{"compound": "orthorhombic ZrInSn", "space_group": "Cmcm, #63", "method": "DFT-r2SCAN", "computed band gap [eV]": 0.0}